First-principles data

Within PBE, ordered PbTe0.75S0.25 [Pm-3m] (remark: doubtful: the cell and its end members may not have kept one structure) is found to have a ΔH_mix relative to PbTe (Fm-3m) and PbS (Fm-3m) of 57.40 meV/atom. Lu2Mg2Ir [I4/mmm] was studied in r2SCAN+rVV10, where its crystallographic density D_x equals 8.83 g/cm^3, its energy relative to competing phases equals 40 meV/atom, its E_coh per atom equals 4.54 eV per atom and its DOS(E_F) equals 0.46 per eV per atom. Within r2SCAN, CaLaF5 [I41md] is found to have a crystallographic density D_x of 5.01 g/cm^3 and an E_coh per atom of 5.80 eV per atom. Within LDA, GaBP2 [P-4m2] is found to have an incompressibility of 124 GPa. ZrSnF6 [R-3] was studied in r2SCAN+U, where its magnetization M equals 0.00 μB per atom. Within r2SCAN+U, U5O13 [Pbam] is found to have a FM stabilisation energy against the most favourable competing order of -12 meV per magnetic atom. Ga2Te5 [I4/m] was studied in PBE, where its E_f equals -0.24 eV per atom. ZrIr2Zn [Fm-3m] was studied in PET-OMAD-S (machine-learned potential), where its incompressibility equals 212 GPa.